First-principles data

* CdTh5Se4 [I4/m]: r2SCAN+rVV10, harmonic ratio of the lowest phonon gap's upper edge to its lower (1 if there is no gap) by r2SCAN 1.18, zero-point energy by r2SCAN 21.8 meV per atom, vibrational entropy at 298 K by r2SCAN 429 J/(mol K)
* orthorhombic Ga2MgGeN4 [Pmn2_1]: r2SCAN, harmonic ratio of the lowest phonon gap's upper edge to its lower (1 if there is no gap) by r2SCAN 1.24, zero-point energy by r2SCAN 80.6 meV per atom, vibrational entropy at 298 K by r2SCAN 120.8 J/(mol K)
* monoclinic Co2NiCaO6 [Cm]: r2SCAN, harmonic ratio of the lowest phonon gap's upper edge to its lower (1 if there is no gap) by r2SCAN 1.03, zero-point energy by r2SCAN 81.0 meV per atom, vibrational entropy at 298 K by r2SCAN 136 J/(mol K)
* orthorhombic NbBa2F8 [Pnma]: harmonic phonons (r2SCAN, with PBEsol+U's Born charges) ratio of the lowest phonon gap's upper edge to its lower (1 if there is no gap) by r2SCAN 1.04, zero-point energy by r2SCAN 47.0 meV per atom, vibrational entropy at 298 K by r2SCAN 288 J/(mol K), harmonic heat capacity at 298 K by r2SCAN 238 J/(mol K)
* cubic ZnSc3O [Pm-3m]: r2SCAN, harmonic ratio of the lowest phonon gap's upper edge to its lower (1 if there is no gap) by r2SCAN 1.15, zero-point energy by r2SCAN 45.0 meV per atom, vibrational entropy at 298 K by r2SCAN 131.5 J/(mol K)
* DyTaO4 [P-1]: r2SCAN, harmonic ratio of the lowest phonon gap's upper edge to its lower (1 if there is no gap) by r2SCAN 1, zero-point energy by r2SCAN 65.5 meV per atom, vibrational entropy at 298 K by r2SCAN 124.2 J/(mol K)
* MgHg2 [I4/mmm]: r2SCAN, harmonic ratio of the lowest phonon gap's upper edge to its lower (1 if there is no gap) by r2SCAN 1.12, zero-point energy by r2SCAN 16.7 meV per atom, vibrational entropy at 298 K by r2SCAN 153.9 J/(mol K)
* tetragonal AlInSrTe4 [P4/nbm]: r2SCAN, harmonic ratio of the lowest phonon gap's upper edge to its lower (1 if there is no gap) by r2SCAN 1.09, zero-point energy by r2SCAN 22.7 meV per atom, vibrational entropy at 298 K by r2SCAN 307.3 J/(mol K)
* monoclinic Zr5HfN4 [C2/m]: r2SCAN, harmonic ratio of the lowest phonon gap's upper edge to its lower (1 if there is no gap) by r2SCAN 1.67, zero-point energy by r2SCAN 55.0 meV per atom, vibrational entropy at 298 K by r2SCAN 225 J/(mol K)
* post-perovskite PtCaO3, element: Ca: r2SCAN, harmonic ratio of the lowest phonon gap's upper edge to its lower (1 if there is no gap) by r2SCAN 1, zero-point energy by r2SCAN 68.9 meV per atom, vibrational entropy at 298 K by r2SCAN 88.5 J/(mol K), mean frequency of Ca's vibrations by r2SCAN 231 cm⁻¹, mean force constant of Ca by r2SCAN 140 N/m, root-mean-square displacement of Ca along one axis at 0 K by r2SCAN 0.0452 Å
* cubic AlY3N [Pm-3m]: r2SCAN, harmonic ratio of the lowest phonon gap's upper edge to its lower (1 if there is no gap) by r2SCAN 1.43, zero-point energy by r2SCAN 39.5 meV per atom, vibrational entropy at 298 K by r2SCAN 146.5 J/(mol K)
* tetragonal CoNi3O4 [I4/mmm]: harmonic phonons (r2SCAN, with PBEsol+U's Born charges) ratio of the lowest phonon gap's upper edge to its lower (1 if there is no gap) by r2SCAN 1, zero-point energy by r2SCAN 57.1 meV per atom, vibrational entropy at 298 K by r2SCAN 157.6 J/(mol K), harmonic heat capacity at 298 K by r2SCAN 164.0 J/(mol K)
* tetragonal Al10Ni5Fe4 [I4/m]: r2SCAN, harmonic ratio of the lowest phonon gap's upper edge to its lower (1 if there is no gap) by r2SCAN 1, zero-point energy by r2SCAN 48.1 meV per atom, vibrational entropy at 298 K by r2SCAN 429 J/(mol K)
* HgZnS2 [R3m]: r2SCAN, harmonic ratio of the lowest phonon gap's upper edge to its lower (1 if there is no gap) by r2SCAN 1.18, zero-point energy by r2SCAN 32.7 meV per atom, vibrational entropy at 298 K by r2SCAN 148.8 J/(mol K)
* ScPd2In4 [P4/mmm], element: Pd, at: M: r2SCAN, harmonic ratio of the lowest phonon gap's upper edge to its lower (1 if there is no gap) by r2SCAN 1.04, zero-point energy by r2SCAN 22.7 meV per atom, vibrational entropy at 298 K by r2SCAN 290.5 J/(mol K), lowest phonon at M (negative if imaginary) by r2SCAN 37 cm⁻¹, mean frequency of Pd's vibrations by r2SCAN 103 cm⁻¹, mean force constant of Pd by r2SCAN 80 N/m
* cubic In2Pd [Fm-3m]: r2SCAN, harmonic ratio of the lowest phonon gap's upper edge to its lower (1 if there is no gap) by r2SCAN 1, zero-point energy by r2SCAN 20.8 meV per atom, vibrational entropy at 298 K by r2SCAN 127.8 J/(mol K)
* tetragonal HfBaN2 [P4/nmm]: r2SCAN, harmonic ratio of the lowest phonon gap's upper edge to its lower (1 if there is no gap) by r2SCAN 1, zero-point energy by r2SCAN 52.9 meV per atom, vibrational entropy at 298 K by r2SCAN 108.4 J/(mol K)
* rhombohedral Be3NiCo4GeSi [R3m]: r2SCAN, harmonic ratio of the lowest phonon gap's upper edge to its lower (1 if there is no gap) by r2SCAN 1.21, zero-point energy by r2SCAN 56.8 meV per atom, vibrational entropy at 298 K by r2SCAN 199 J/(mol K), harmonic heat capacity per volume at 298 K by r2SCAN 3.54 MJ/(m³·K)
* YB4 [P4/mbm]: r2SCAN, harmonic ratio of the lowest phonon gap's upper edge to its lower (1 if there is no gap) by r2SCAN 1.31, zero-point energy by r2SCAN 105.4 meV per atom, vibrational entropy at 298 K by r2SCAN 58.5 J/(mol K)
* cubic SiC [Pa-3]: r2SCAN, harmonic ratio of the lowest phonon gap's upper edge to its lower (1 if there is no gap) by r2SCAN 1.17, zero-point energy by r2SCAN 103.5 meV per atom, vibrational entropy at 298 K by r2SCAN 18.6 J/(mol K); vs experimental value: SiC (α, P63mc): standard entropy 16.6 J/(mol K) (298 K)
* monoclinic MgEuSr2Si2O8 [P2_1/c]: harmonic phonons (r2SCAN, with PBEsol+U's Born charges) ratio of the lowest phonon gap's upper edge to its lower (1 if there is no gap) by r2SCAN 1.1, zero-point energy by r2SCAN 72.6 meV per atom, vibrational entropy at 298 K by r2SCAN 291 J/(mol K), harmonic heat capacity at 298 K by r2SCAN 256 J/(mol K)
* cubic Zr3MgN [Pm-3m], element: Zr: r2SCAN, harmonic ratio of the lowest phonon gap's upper edge to its lower (1 if there is no gap) by r2SCAN 1.77, zero-point energy by r2SCAN 44.2 meV per atom, vibrational entropy at 298 K by r2SCAN 137.5 J/(mol K), mean frequency of Zr's vibrations by r2SCAN 155 cm⁻¹, mean force constant of Zr by r2SCAN 158 N/m, root-mean-square displacement of Zr along one axis at 0 K by r2SCAN 0.0377 Å
* orthorhombic SnSr2Se4 [Ama2]: r2SCAN, harmonic ratio of the lowest phonon gap's upper edge to its lower (1 if there is no gap) by r2SCAN 1.11, zero-point energy by r2SCAN 22.3 meV per atom, vibrational entropy at 298 K by r2SCAN 301.7 J/(mol K)
* tetragonal ZnAcAsO [P4/nmm]: r2SCAN, harmonic ratio of the lowest phonon gap's upper edge to its lower (1 if there is no gap) by r2SCAN 1.16, zero-point energy by r2SCAN 34.2 meV per atom, vibrational entropy at 298 K by r2SCAN 136.0 J/(mol K)
* hexagonal MoZrN2 [P6_3/mmc]: r2SCAN, harmonic ratio of the lowest phonon gap's upper edge to its lower (1 if there is no gap) by r2SCAN 1.26, zero-point energy by r2SCAN 64.9 meV per atom, vibrational entropy at 298 K by r2SCAN 74.8 J/(mol K)
* hexagonal Ti2CSb [P6_3/mmc]: r2SCAN, harmonic ratio of the lowest phonon gap's upper edge to its lower (1 if there is no gap) by r2SCAN 1.59, zero-point energy by r2SCAN 53.5 meV per atom, vibrational entropy at 298 K by r2SCAN 94.0 J/(mol K)
* monoclinic AgCa4O5 [C2/m]: harmonic phonons (r2SCAN, with PBEsol+U's Born charges) ratio of the lowest phonon gap's upper edge to its lower (1 if there is no gap) by r2SCAN 1, zero-point energy by r2SCAN 52.7 meV per atom, vibrational entropy at 298 K by r2SCAN 215 J/(mol K), harmonic heat capacity at 298 K by r2SCAN 211 J/(mol K)
* orthorhombic SnHf2Sc [Cmcm], element: Sc: r2SCAN, harmonic ratio of the lowest phonon gap's upper edge to its lower (1 if there is no gap) by r2SCAN 1, zero-point energy by r2SCAN 24.4 meV per atom, vibrational entropy at 298 K by r2SCAN 152.8 J/(mol K), mean frequency of Sc's vibrations by r2SCAN 169 cm⁻¹, mean force constant of Sc by r2SCAN 78 N/m, root-mean-square displacement of Sc along one axis at 0 K by r2SCAN 0.0489 Å
* α-ZrSi [Pnma]: r2SCAN, harmonic ratio of the lowest phonon gap's upper edge to its lower (1 if there is no gap) by r2SCAN 1.34, zero-point energy by r2SCAN 47.0 meV per atom, vibrational entropy at 298 K by r2SCAN 47.2 J/(mol K)
* TaZn3 [Pm-3m]: r2SCAN, harmonic ratio of the lowest phonon gap's upper edge to its lower (1 if there is no gap) by r2SCAN 1, zero-point energy by r2SCAN 29.1 meV per atom, vibrational entropy at 298 K by r2SCAN 135.2 J/(mol K)
* tetragonal TaCu2AgS4 [P-42m]: r2SCAN, harmonic ratio of the lowest phonon gap's upper edge to its lower (1 if there is no gap) by r2SCAN 1.08, zero-point energy by r2SCAN 36.9 meV per atom, vibrational entropy at 298 K by r2SCAN 263.2 J/(mol K)
* monoclinic Ru2O5 [C2/c]: r2SCAN, harmonic ratio of the lowest phonon gap's upper edge to its lower (1 if there is no gap) by r2SCAN 1.03, zero-point energy by r2SCAN 74.6 meV per atom, vibrational entropy at 298 K by r2SCAN 108.5 J/(mol K)